DFT results

## VRhIrPt [Pmmm]
r2SCAN meta-GGA results
relative change in magnetic moment per unit volumetric strain, (dM/M)/(dV/V): 3.72
bulk modulus: 289 GPa

## Rb2SrTa2O7 [I4/mmm]
r²SCAN+SOC results
spin splitting ΔE_VB: 0.00 meV
coefficient α of the SOC-induced valence-band spin splitting: 0.00 eV Å
conduction-electron spin splitting: 0.00 meV
k-linear conduction-band spin-splitting coefficient: 0.00 eV Å

## SrSc4Si5O17 [P21/m]
r2SCAN meta-GGA results
Pugh ratio (K/G): 2.02
longitudinal elastic wave velocity (v_l): 8.01 km/s
S-wave velocity V_S: 4.38 km/s
average sound velocity: 4.88 km/s
Debye characteristic temperature: 638 K
minimum lattice contribution to the thermal conductivity: 1.8 W m⁻¹ K⁻¹

## LaCuO3 [R-3c], -1.5% biaxial strain in the (10-10) plane, other dimensions held
r2SCAN meta-GGA results
lowest zone-centre optic mode frequency (negative when imaginary): 69.65 1/cm

## chalcopyrite ZnSnP2 [I-42d]
optB88-vdW results
remark: without LO-TO splitting
top zone-centre optical mode: 339 1/cm

## Pb2Sn2Se2TeS [Cm], -1.6% uniaxial strain along [010]
DFT (PBEsol) results
atomic volume: 27.6 Å^3/atom

## AgReF6 [R-3]
r²SCAN shifted to the HSE06 gap results
ordinary refractive index at 589 nm: 1.07
index of refraction for c-polarized light (589 nm): 1.06

## SrScSi4N7 [P63mc]
r2SCAN meta-GGA results
compression modulus: 197 GPa

## La2YPt9 [R-3m]
r2SCAN meta-GGA results
first-neighbor distance r(Pt–Pt): 2.69 angstrom
d_NN(La–Pt): 3.09 angstrom
d_NN(Y–Pt): 3.12 angstrom

## Ta3GeN [Cmcm]
r2SCAN meta-GGA results
shear modulus: 105 GPa
Young's modulus (Y): 276 GPa
Poisson's ratio σ: 0.32
ρ_calc: 14.7 g/cm³
bulk modulus: 246 GPa
elastic anisotropy index Aᵁ: 0.42

## Ni2Ge(101)/Bi2O2Se(103)
r²SCAN+rVV10 results
shortest film–substrate distance: 1.97 angstrom

## β-Ga2O3(001)/TiIr interface
r²SCAN with HSE06 band edges results
remark: this method failed its lab check
n-SBH: -0.02 eV
p-SBH: 4.20 eV